r2SCAN+rVV10 run on SnS2 [R-3m] finished: volume of the conventional unit cell (hexagonal axes, Z = 3) = 209.7 Å³
DFT-LDA run on Ag5F3I2 [Immm] finished: unit cell volume = 358.1 Å³, number of atoms in the cell = 20
PET-OMAD-S (machine-learned potential) run on PtNa2C2 [No. 164] finished: cell volume (5 atoms) = 90.77 Å³, volume per atom = 18.15 Å³
r2SCAN meta-GGA run on RuCaO4 [No. 60] finished: volume of the unit cell (24 atoms) = 315.4 Å³
r2SCAN meta-GGA run on KLa9Si6O26 [P3] finished: cell volume V = 594.3 Å³, number of formula units Z = 1, volume per atom = 14.15 Å³
GGA-PBEsol run on ZrInSb2 [Amm2] finished: cell volume V = 193.3 Å³, number of atoms in the cell = 8, volume per atom = 24.16 Å³
MACE-MPA-0 (machine-learned potential) run on LuGa2AlO6 [R3] finished: conventional cell volume (hexagonal axes) = 312.5 Å³, number of atoms in the cell = 30, volume per atom = 10.42 Å³
r2SCAN+rVV10 run on PbTl2Te2 [No. 166] finished: volume of the unit cell (hexagonal axes, 15 atoms) = 516.6 Å³
GGA-PBE run on rubidium-intercalated graphite (RbC8) finished: volume of the conventional unit cell (Z = 8) = 984.7 Å³
PET-MAD-S 1.6 (machine-learned potential) run on Ra2ZrSnO6 [Fm-3m] finished: unit cell volume (Z = 4) = 611.7 Å³
DFT-LDA run on Rb2SICl3Br2 [No. 42] finished: unit-cell volume = 1015 Å³, number of atoms in the cell = 36, volume per atom = 28.20 Å³
PET-OMat-S (machine-learned potential) run on cubic HfO2 [No. 225] finished: conventional cell volume = 130.4 Å³, number of formula units Z = 4, volume per atom = 10.87 Å³
r2SCAN meta-GGA run on La2PdIn8 [P4/mmm] finished: unit cell volume = 280.8 Å³, number of atoms in the cell = 11
r2SCAN+U run on WKF6 [No. 2] finished: unit cell volume = 119.0 Å³, number of formula units Z = 1
vdW-DF-cx run on Sr2TeSe2 [No. 139] finished: volume of the unit cell (10 atoms) = 300.7 Å³
r2SCAN meta-GGA run on AuSb2 [No. 58] finished: unit cell volume (Z = 2) = 159.2 Å³, volume per atom = 26.54 Å³